DFT results

TaNb₅Ru₆ intermetallic (space group Cmmm); r2SCAN; spectral position of the reflectivity minimum 550 nm; reflectivity at the bottom of the spectral dip 54 %
Ti₄InSbN₂ (space group P6̄m2); r2SCAN; spectral position of the reflectivity minimum 560 nm; reflectivity at the bottom of the spectral dip 51 %
Sc3Zr2Bi3 (space group P63/mcm); r2SCAN; spectral position of the reflectivity minimum 410 nm; reflectivity at the bottom of the spectral dip 38 %
Ba₂PtBi₃ intermetallic (space group Fmmm); r²SCAN+rVV10; spectral position of the reflectivity minimum 720 nm; reflectivity at the bottom of the spectral dip 39 %
Mg₃Ag₂Au intermetallic (space group P3̄m1); r2SCAN; spectral position of the reflectivity minimum 660 nm; reflectivity at the bottom of the spectral dip 71 %
Cr₂GaN MAX phase; r2SCAN; spectral position of the reflectivity minimum 410 nm; reflectivity at the bottom of the spectral dip 43 %
YGaAl (space group Pnma); r2SCAN; spectral position of the reflectivity minimum 700 nm; reflectivity at the bottom of the spectral dip 52 %
TaVCrRu intermetallic (space group P4mm); r2SCAN; spectral position of the reflectivity minimum 460 nm; reflectivity at the bottom of the spectral dip 56 %
Ba2CuAu6Ge (space group R-3m); r2SCAN; spectral position of the reflectivity minimum 570 nm; reflectivity at the bottom of the spectral dip 46 %
calcium copper nitride Ca₂CuN (space group Cmcm); r2SCAN; spectral position of the reflectivity minimum 540 nm; reflectivity at the bottom of the spectral dip 39 %
Mg₂ZnIn intermetallic (space group I4/mmm); r2SCAN; spectral position of the reflectivity minimum 720 nm; reflectivity at the bottom of the spectral dip 72 %
Ge₂SbS₃ (space group P2₁/m); r²SCAN+rVV10; spectral position of the reflectivity minimum 630 nm; reflectivity at the bottom of the spectral dip 31 %
AgRhSe4 (space group P2/m); r2SCAN; spectral position of the reflectivity minimum 420 nm; reflectivity at the bottom of the spectral dip 43 %
scandium cobalt copper silicide ScCoCuSi₂ (space group I4̄m2); r2SCAN; spectral position of the reflectivity minimum 520 nm; reflectivity at the bottom of the spectral dip 43 %
strontium aluminum bromide Sr₂Al₂Br (space group R3̄m); r²SCAN+rVV10; spectral position of the reflectivity minimum 470 nm; reflectivity at the bottom of the spectral dip 36 %
iron boride Fe₂B₃ (space group P6₃/mmc); r2SCAN; spectral position of the reflectivity minimum 430 nm; reflectivity at the bottom of the spectral dip 43 %
CrGa4 (space group Im-3m); r2SCAN; spectral position of the reflectivity minimum 440 nm; reflectivity at the bottom of the spectral dip 46 %
strontium palladium platinum arsenide SrPd₂PtAs (space group P4/nmm); r2SCAN; spectral position of the reflectivity minimum 460 nm; reflectivity at the bottom of the spectral dip 43 %
LaScPd2Sn2 (space group P-3m1); r2SCAN; spectral position of the reflectivity minimum 650 nm; reflectivity at the bottom of the spectral dip 38 %
Ta4AlC3 (space group P63/mmc); r2SCAN; spectral position of the reflectivity minimum 410 nm; reflectivity at the bottom of the spectral dip 50 %
LaYPd4Sn2 (space group P-6m2); r2SCAN; spectral position of the reflectivity minimum 540 nm; reflectivity at the bottom of the spectral dip 28 %
Y₄GeS₃ (space group I4/mmm); r2SCAN; spectral position of the reflectivity minimum 670 nm; reflectivity at the bottom of the spectral dip 23 %
CoVSe4 (space group Cm); r²SCAN+rVV10; spectral position of the reflectivity minimum 450 nm; reflectivity at the bottom of the spectral dip 40 %
barium platinum antimonide Ba₃Pt₂Sb₄ (space group C2/m); r²SCAN+rVV10; spectral position of the reflectivity minimum 530 nm; reflectivity at the bottom of the spectral dip 40 %